Computed values

r²SCAN+rVV10 run on C18H16FNO (space group P21, No. 4) finished: V_zz at the O nucleus = -23.1 ×10²¹ V/m², EFG asymmetry parameter η at the O site = 0.87, O quadrupolar coupling constant C_Q (absolute value) = 14.3 MHz, highest O NQR frequency = 3.87 MHz, V_zz at the N nucleus = -13.7 ×10²¹ V/m², EFG asymmetry parameter η at the N site = 0.68
r2SCAN run on La2 Ni1 Pt1 (space group Amm2, No. 38) finished: V_zz at the Ni nucleus = 2.49 ×10²¹ V/m², EFG asymmetry parameter η at the Ni site = 0.37, Ni quadrupolar coupling constant C_Q (absolute value) = 9.77 MHz, highest Ni NQR frequency = 5.00 MHz
r²SCAN+U run on Ba2MnTiO6 (space group R-3m) finished: V_zz at the Ti nucleus = -0.43 ×10²¹ V/m², EFG asymmetry parameter η at the Ti site = 0.00, Ti quadrupolar coupling constant C_Q (absolute value) = 2.54 MHz, highest Ti NQR frequency = 0.545 MHz
r2SCAN run on Ta2VB6 (space group P6/mmm) finished: V_zz at the Ta nucleus = 10.4 ×10²¹ V/m², EFG asymmetry parameter η at the Ta site = 0.01, Ta quadrupolar coupling constant C_Q (absolute value) = 797 MHz, highest Ta NQR frequency = 171 MHz, V_zz at the V nucleus = 1.20 ×10²¹ V/m², EFG asymmetry parameter η at the V site = 0.26
r2SCAN run on Sr3CaAu2 (space group C2/m) finished: V_zz at the Ca nucleus = 1.67 ×10²¹ V/m², EFG asymmetry parameter η at the Ca site = 0.32, Ca quadrupolar coupling constant C_Q (absolute value) = 1.65 MHz, highest Ca NQR frequency = 0.349 MHz
r2SCAN run on ordered Cu3Ge0.25Si0.75 (space group P4/mmm, No. 123) finished: V_zz at the Ge nucleus = 1.18 ×10²¹ V/m², EFG asymmetry parameter η at the Ge site = 0.00, Ge quadrupolar coupling constant C_Q (absolute value) = 5.59 MHz, highest Ge NQR frequency = 0.932 MHz
r²SCAN+rVV10 run on Rb3Li2PbCl9 (space group P-3m1) finished: V_zz at the Li nucleus = 0.136 ×10²¹ V/m², EFG asymmetry parameter η at the Li site = 0.00, Li quadrupolar coupling constant C_Q (absolute value) = 0.131 MHz, highest Li NQR frequency = 0.066 MHz, V_zz at the Pb nucleus = 0.21 ×10²¹ V/m², EFG asymmetry parameter η at the Pb site = 0.00
r2SCAN run on Ca1 Ge1 Ir1 O5 (space group C2/c, No. 15) finished: V_zz at the Ca nucleus = 5.39 ×10²¹ V/m², EFG asymmetry parameter η at the Ca site = 0.18, Ca quadrupolar coupling constant C_Q (absolute value) = 5.32 MHz, highest Ca NQR frequency = 1.14 MHz, V_zz at the Ge nucleus = 2.72 ×10²¹ V/m², EFG asymmetry parameter η at the Ge site = 0.15
r2SCAN run on PuB2 (space group P6/mmm) finished: V_zz at the B nucleus = 0.55 ×10²¹ V/m², EFG asymmetry parameter η at the B site = 0.34, B quadrupolar coupling constant C_Q (absolute value) = 0.539 MHz, highest B NQR frequency = 0.275 MHz
r2SCAN run on Li2CaGeO4 (space group I-42m) finished: V_zz at the Li nucleus = 0.30 ×10²¹ V/m², EFG asymmetry parameter η at the Li site = 0.00, Li quadrupolar coupling constant C_Q (absolute value) = 0.288 MHz, highest Li NQR frequency = 0.144 MHz, V_zz at the Ca nucleus = 1.74 ×10²¹ V/m², EFG asymmetry parameter η at the Ca site = 0.00
r²SCAN+rVV10 run on C6H7ClN2O3 (space group P21/c, No. 14) finished: V_zz at the Cl nucleus = 3.03 ×10²¹ V/m², EFG asymmetry parameter η at the Cl site = 0.28, Cl quadrupolar coupling constant C_Q (absolute value) = 5.99 MHz, highest Cl NQR frequency = 3.03 MHz
r2SCAN run on Rb3MnH8 (space group P63mc) finished: V_zz at the Rb nucleus = 1.33 ×10²¹ V/m², EFG asymmetry parameter η at the Rb site = 0.69, Rb quadrupolar coupling constant C_Q (absolute value) = 4.28 MHz, highest Rb NQR frequency = 2.31 MHz, V_zz at the Mn nucleus = -2.87 ×10²¹ V/m², EFG asymmetry parameter η at the Mn site = 0.00